When LaIn2HgSi (space group I4mm) is calculated with PBEsol, the cell volume per atom is 24.0 Å3/atom.
We ran r2SCAN on the 99Ru Mössbauer spectrum of Sr2Ru2Ge2N (space group C2/m) and found that its isomer shift (IS) at the Ru site relative to Ru metal is -0.21 mm/s, its Ru quadrupole coupling constant is 0.12 mm/s, its EFG tensor eigenvalue V_zz for Ru is 1.55 ×10²¹ V/m² and its electric field gradient asymmetry η at the ruthenium nucleus is 0.50.
When Tl2PbZrSe4 (space group C2/c) is calculated with r²SCAN+rVV10, the Zr 4d orbital occupancy per atom is 2.6, the Se 4p orbital occupancy per atom is 4.6 and the band center ε_4p − E_VBM of occupied Se states is -2.77 eV.
We ran r²SCAN+U on CrWO4 (space group Cmmm) and found that its unsigned on-site spin magnetic moment (Cr, w/ SOC) is 2.47 μ_B, its unsigned on-site spin magnetic moment (W, w/ SOC) is 0.48 μ_B and its total spin moment M_spin with spin–orbit coupling (SOC) is 3.98 μB per formula unit.
When C5H7N3O2 (space group P-1) is calculated with r²SCAN+rVV10, the electron effective mass is 3.20 mₑ.
We ran r2SCAN on TaZn2Al (space group P4/mmm) and found that its formation energy per atom is -0.21 eV atom⁻¹.
We ran r2SCAN on Ni2Se3 (space group P-31c) and found that its total magnetic moment per atom is 0.06 μ_B/atom.
We ran r²SCAN+rVV10 with HSE06 band edges on the cubic Ta(110)/cubic MgAl2O4(110) interface (remark: this method failed a lab check: a barrier's change between two metals on one substrate) and found that its Schottky barrier to the conduction band is 2.81 eV and its Schottky barrier to the valence band is 4.46 eV.
We ran r2SCAN on Ba2CdAmO6 (space group Fm-3m) and found that its formation energy per atom is -2.46 eV atom⁻¹.
We ran r2SCAN on TiTe3 (space group P4/mmm) (-1% biaxial strain in the (110) plane) and found that its total magnetic moment per atom is 0.50 μ_B/atom.
When amorphous Ge41Sb25Se34 is calculated with r²SCAN+rVV10 (remark: a learned potential made the glass), the mass density (ρ) is 5.25 g/cm³.
When the (110) PbTe2 surface (space group Pa-3) (terminated by Te over Pb (out of Pb2Te2) and Te, from the bulk band edges) is calculated with HSE06, the E_vac − E_CBM is 3.71 eV.
We ran r²SCAN+U on BaCaFeF7 (space group P2/c) and found that its elastic tensor component C11 is 99.6 GPa, its elastic tensor component C12 is 48.7 GPa, its elastic tensor component C13 is 41.7 GPa, its elastic tensor component C22 is 89.1 GPa, its elastic tensor component C23 is 41.0 GPa and its elastic tensor component C33 is 127 GPa.
We ran r2SCAN on ErMoO4Br (space group P-1) and found that its elastic tensor component C45 is 1.4 GPa, its elastic tensor component C46 is 1.9 GPa and its elastic tensor component C56 is 4.6 GPa.
We ran r2SCAN on chalcopyrite TlCuS2 and found that its Re ε_r at 633 nm wavelength is 3.4 and its ε″(633 nm) is 8.4.
When C32H32N2O4Zn (space group C2) is calculated with r²SCAN+rVV10, the N 2p orbital occupancy per atom is 3.6, the band center ε_2p − E_VBM of occupied N states is -5.02 eV, the H 1s orbital occupancy per atom is 0.7, the band center ε_1s − E_VBM of occupied H states is -6.06 eV, the Zn 3d orbital occupancy per atom is 9.9 and the band center ε_3d − E_VBM of occupied Zn states is -5.37 eV.
When electrons in BaSi (space group Cmcm) is calculated with r²SCAN + SOC (remark: The undoped crystal's own electrons and holes change the coefficient by 10 μV/K or more up to 10²¹ per cm³ at 300 K, up to 10²¹ at 600 K and up to 10²¹ at 900 K, and the second set's often at heavier doping and lower temperature too. Those values hang on the overlap, and on giving electrons and holes the same relaxation time. r2SCAN can close a real gap. HSE06 gives these bands no gap), the Seebeck coefficient at 900 K and a carrier concentration of 1e+18 cm⁻³ is -7 μV K⁻¹, the Seebeck coefficient at 900 K and a carrier concentration of 1e+19 cm⁻³ is -7 μV K⁻¹, the Seebeck coefficient at 900 K and a carrier concentration of 1e+20 cm⁻³ is -10 μV K⁻¹ and the Seebeck coefficient at 900 K and a carrier concentration of 1e+21 cm⁻³ is -39 μV K⁻¹.
We ran r²SCAN + SOC on electrons in the conduction band of (H3O)LiSO4 (space group Pna2_1) and found that its Seebeck coefficient at 600 K and a carrier concentration of 1e+18 cm⁻³ is -515 μV K⁻¹, its Seebeck coefficient at 600 K and a carrier concentration of 1e+19 cm⁻³ is -319 μV K⁻¹ and its Seebeck coefficient at 600 K and a carrier concentration of 1e+20 cm⁻³ is -139 μV K⁻¹.
When calcite CaCO3 (space group R-3c) is calculated with an optimally tuned hybrid (PBE-based), the calculated energy difference ΔE_g between the smallest direct and fundamental band gaps using the optimally tuned (OT) hybrid is 0.26 eV, the tuned short-range exact-exchange mixing parameter is 36.4 % and the Wannier spread Ω of the orbital used for tuning is 1.61 Å².
We ran r²SCAN+rVV10 on In2S5 (space group Cc) and found that its E_hull is 73 meV atom⁻¹, its E_coh is 3.43 eV atom⁻¹ and its calculated density is 3.92 g/cm³.
We ran r²SCAN+rVV10 on MgCd2ZnTe4 (space group I-4) and found that its direction-averaged CLTE at 300 K (full QHA with r2SCAN) is 6.1 ppm/°C, its fraction of the positive contribution to thermal expansion canceled by modes with negative Grüneisen parameters at 300 K (r2SCAN) is 40 %, its largest principal value of the r²SCAN thermal expansion tensor at 300 K is 6.2 ppm/°C, its r²SCAN coefficient of thermal expansion along the direction of lowest expansion at 300 K is 5.6 ppm/°C and its lowest axial thermal expansion coefficient α_min at 300 K from r²SCAN with a dispersion correction is 5.6 ppm/°C.
When BaAlGaTe4 (space group P-42m) is calculated with HSE06, the calculated density is 4.946 g/cm³, the average nearest-neighbor distance ⟨d_NN⟩ is 2.775 angstrom, the cell length a is 8.608 angstrom, the cell length c is 6.745 angstrom, the mean separation ⟨d⟩ between aluminum and its 4 closest neighbors is 2.632 angstrom and the mean separation ⟨d⟩ between gallium and its 4 closest neighbors is 2.640 angstrom.
When holes in Ti(TeO3)2 (space group P21/c) is calculated with r²SCAN + SOC, the Seebeck coefficient at 600 K and a carrier concentration of 1e+18 cm⁻³ is 790 μV K⁻¹, the Seebeck coefficient at 600 K and a carrier concentration of 1e+19 cm⁻³ is 592 μV K⁻¹, the Seebeck coefficient at 600 K and a carrier concentration of 1e+20 cm⁻³ is 395 μV K⁻¹ and the Seebeck coefficient at 600 K and a carrier concentration of 1e+21 cm⁻³ is 205 μV K⁻¹.
When amorphous (Zr0.67Si0.33)O2 is calculated with r²SCAN+rVV10 (remark: a learned potential made the glass; this method failed its lab check; its conductivities tend to be low), the thermal conductivity at 300 K from Allen-Feldman theory is 0.854 W/mK and the thermal diffusivity a (T = 300 K) is 0.380 mm²/s.